Simulation summary

r2SCAN+rVV10 run on Ba2RhPt in R3m finished: cell volume (hexagonal axes) = 435.5 Å³, number of formula units Z = 3
DFT-LDA run on Ba4SnPb3S8 in P1 finished: volume of the unit cell = 460.1 Å³, number of formula units Z = 1, volume per atom = 28.75 Å³
DFT (PBE) run on L12 PdCu₃ in #221 finished: volume of the unit cell = 51.81 Å³, number of formula units Z = 1, volume per atom = 12.95 Å³
DFT (PBEsol) run on LaZn₃Si₂ in #191 finished: cell volume (6 atoms) = 105.8 Å³
DFT (r2SCAN) run on Sc₄B₃Bi in #156 finished: unit cell volume (Z = 10) = 1327 Å³
hybrid DFT (HSE06) run on Ca₂UAs₂O₁₀ in #12 finished: volume of the conventional unit cell = 423.0 Å³, number of formula units Z = 2
r2SCAN+SOC run on BaMgZn₂ in #38 finished: volume of the unit cell = 221.5 Å³, number of atoms in the cell = 8
rev-vdW-DF2 run on MoPt₂Se₆ in #164 finished: unit cell volume (9 atoms) = 189.4 Å³
DFT (PBEsol) run on Li2TiN2 in P-3m1 finished: volume of the conventional unit cell = 43.38 Å³, number of atoms in the cell = 5
DFT (r2SCAN) run on SrBi₂Al₂O₇ in #12 finished: volume of the conventional unit cell (24 atoms) = 290.2 Å³
DFT (PBE) run on SrNiO₃ in #186 finished: volume of the conventional unit cell (Z = 2) = 124.9 Å³
DFT (r2SCAN) run on MnF4 in I41/a finished: volume of the conventional unit cell = 962.4 Å³, number of formula units Z = 16, volume per atom = 12.03 Å³
hybrid DFT (HSE06) run on K3AlF6 in I4/mmm finished: volume of the conventional unit cell = 344.5 Å³, number of formula units Z = 2, volume per atom = 17.23 Å³
PET-OMat-S (machine-learned potential) run on NbRu2Al in Pm-3m finished: unit-cell volume = 238.2 Å³, number of formula units Z = 4, volume per atom = 14.89 Å³
r2SCAN+rVV10 run on RbCd₂Cl₅ in #63 finished: unit cell volume (Z = 4) = 843.5 Å³
DFT (r2SCAN) run on Ag₂Zn₃ in #139 finished: volume of the conventional unit cell = 152.5 Å³, number of formula units Z = 2, volume per atom = 15.25 Å³
r2SCAN+U run on Mn₃O₄ in #141 finished: unit cell volume = 316.7 Å³, number of atoms in the cell = 28
DFT (r2SCAN) run on VP₂ in #191 finished: unit cell volume = 38.68 Å³, number of atoms in the cell = 3
MACE-MPA-0 (machine-learned potential) run on BeZn in #166 finished: volume of the unit cell (hexagonal axes) = 195.2 Å³, number of formula units Z = 9
r2SCAN+U+rVV10 run on ScVCl6 in C2/c finished: unit cell volume = 778.9 Å³, number of atoms in the cell = 32
DFT (PBE) run on Fe₂PtCo in #47 finished: conventional cell volume (4 atoms) = 51.12 Å³
hybrid DFT (HSE06) run on BaAgO₂ in #123 finished: volume of the unit cell = 66.86 Å³, number of formula units Z = 1
rVV10 run on C15 GdFe₂ finished: volume of the unit cell (24 atoms) = 389.8 Å³
r2SCAN+D4 run on HfOS in P213 finished: unit cell volume = 182.2 Å³, number of atoms in the cell = 12
r2SCAN+U run on SrCo₆O₁₁ in #194 finished: conventional cell volume = 344.9 Å³, number of formula units Z = 2
DFT (r2SCAN) run on Mg₅Co₆Al in #71 finished: unit cell volume (24 atoms) = 343.5 Å³
r2SCAN+rVV10 run on arsenopyrite-type FeSbS finished: volume of the unit cell = 195.4 Å³, number of formula units Z = 4
DFT (r2SCAN) run on ordered Bi₂S₂.₅Te₀.₅ in #12 finished: unit cell volume = 631.7 Å³, number of atoms in the cell = 20
r2SCAN+rVV10 run on Zr₅Sn₃ in #193 finished: volume of the conventional unit cell = 361.6 Å³, number of atoms in the cell = 16
DFT-LDA run on ordered GaAs₀.₄Sb₀.₆ in #44 finished: unit cell volume (20 atoms) = 509.6 Å³
DFT (PBEsol) run on NiGe in #59 finished: unit cell volume (Z = 2) = 51.11 Å³, volume per atom = 12.78 Å³
WC run on Rb₂Al₂Se₃S in #1 finished: cell volume (8 atoms) = 244.5 Å³, volume per atom = 30.56 Å³